DFT results

When HfPd6Sn in No. 123 is calculated with r2SCAN meta-GGA, the unit cell volume is 127.3 Å³ and the number of formula units Z is 1. We ran HSE06+D3 on Cs2CuAuO2 in Imm2 and found that its unit cell volume is 586.1 Å³ and its number of formula units Z is 4. When B2 GaNi is calculated with DFT (PBEsol), the conventional cell volume (Z = 1) is 23.71 Å³ and the volume per atom is 11.86 Å³. We ran r2SCAN+rVV10 on monoclinic barium bismuthate in No. 12 and found that its volume of the conventional unit cell is 327.8 Å³ and its number of atoms in the cell is 20. When Cu4Si4Ta5 in No. 87 is calculated with r2SCAN meta-GGA, the unit cell volume is 367.4 Å³ and the number of atoms in the cell is 26. When PrNi3O6 in C2 is calculated with r2SCAN meta-GGA, the conventional cell volume is 241.8 Å³ and the number of atoms in the cell is 20. When Ni2Sc2Si in No. 71 is calculated with SevenNet-l3i5 (machine-learned potential), the unit-cell volume (10 atoms) is 155.1 Å³. When Hg2STe in No. 160 is calculated with PET-MAD-S 1.6 (machine-learned potential), the unit cell volume (hexagonal axes) is 368.5 Å³ and the number of formula units Z is 3. We ran r2SCAN+rVV10 on Ac3In11 in No. 71 and found that its unit-cell volume is 787.4 Å³ and its number of formula units Z is 2. When barium manganese fluoride (BaMnF4) in No. 36 is calculated with r2SCAN+rVV10, the unit cell volume is 372.0 Å³, the number of formula units Z is 4 and the volume per atom is 15.50 Å³. We ran r2SCAN meta-GGA on CrF6Rb in No. 148 and found that its unit cell volume (hexagonal axes) is 358.6 Å³ and its number of atoms in the cell is 24. When Al4SbAs3 in P-43m is calculated with HSEsol, the volume of the conventional unit cell is 192.0 Å³, the number of formula units Z is 1 and the volume per atom is 24.00 Å³. We ran MS-B86bl on AlBiS2 in P2/c and found that its unit cell volume is 177.4 Å³, its number of atoms in the cell is 8 and its volume per atom is 22.18 Å³. We ran DFT (PBEsol) on Cs2PbZn2Te4 in C2/m and found that its volume of the unit cell is 634.9 Å³ and its number of atoms in the cell is 18. When MgPbSe2 in No. 123 is calculated with r2SCAN meta-GGA, the volume of the unit cell is 102.7 Å³ and the number of formula units Z is 1. We ran DFT (PBEsol) on Zn2STe in P-4m2 and found that its cell volume V is 93.36 Å³ and its number of atoms in the cell is 4. When Ga3Hg3S3SeTe2 in No. 157 is calculated with DFT-LDA, the volume of the unit cell is 289.6 Å³ and the number of formula units Z is 1. When Bi2Th in No. 139 is calculated with r2SCAN+rVV10, the volume of the conventional unit cell (Z = 4) is 380.8 Å³. When CaBe2N2 in I4/mcm is calculated with r2SCAN meta-GGA, the conventional cell volume is 209.6 Å³, the number of formula units Z is 4 and the volume per atom is 10.48 Å³. When FeH2Ti2 in No. 139 is calculated with DFT (PBEsol), the unit cell volume is 91.70 Å³ and the number of atoms in the cell is 10. When CMo2Zn in No. 187 is calculated with mBEEF, the cell volume V is 51.66 Å³ and the number of atoms in the cell is 4. When C5Pb2Si3 in No. 8 is calculated with PET-OMat-S (machine-learned potential), the cell volume (Z = 2) is 266.5 Å³. We ran r2SCAN meta-GGA on BaC2Ni in No. 38 and found that its volume of the unit cell is 125.9 Å³, its number of atoms in the cell is 8 and its volume per atom is 15.74 Å³. We ran DFT (PBEsol) on CsCl-type RhZr and found that its unit cell volume (Z = 1) is 34.43 Å³.